Crystal, Space group, Method, Result
Ga3As2Sb, P3m1, PET-MAD-S 1.6 (machine-learned potential), volume of the conventional unit cell (Z = 1) 148.9 Å³
tetragonal Nb4CrCuB4, P4/m, rev-vdW-DF2, volume of the conventional unit cell (Z = 1) 114.0 Å³
cubic MnFeSn2, Fm-3m, HSE06, volume of the conventional unit cell 324.0 Å³; number of formula units Z 4
cubic magnesium stannide, -, r²SCAN, volume of the conventional unit cell (Z = 4) 308.9 Å³
rhombohedral Cu2Sb3, R-3c, r²SCAN, volume of the conventional unit cell (hexagonal axes) 647.4 Å³; number of atoms in the cell 30
trigonal SrMn2As2, P-3m1, revTPSS, volume of the conventional unit cell 110.6 Å³; number of formula units Z 1; volume per atom 22.12 Å³
tetragonal La2InO2, I4/mmm, r²SCAN, volume of the conventional unit cell 237.7 Å³; number of atoms in the cell 10
tetragonal manganese distannide, I4/mcm, GGA-PBEsol, volume of the conventional unit cell (12 atoms) 225.7 Å³
tetragonal NaAlSi, P4/nmm, LDA, volume of the conventional unit cell 119.2 Å³; number of atoms in the cell 6
D019 Ti3Ga, P63/mmc, PET-OMAD-S (machine-learned potential), volume of the conventional unit cell 125.7 Å³; number of formula units Z 2
monoclinic Rb2C2O4(CO3), P21, r²SCAN, volume of the conventional unit cell 420.5 Å³; number of atoms in the cell 24
scheelite-type LuVO4, I41/a, r²SCAN, volume of the conventional unit cell (24 atoms) 273.0 Å³; volume per atom 11.38 Å³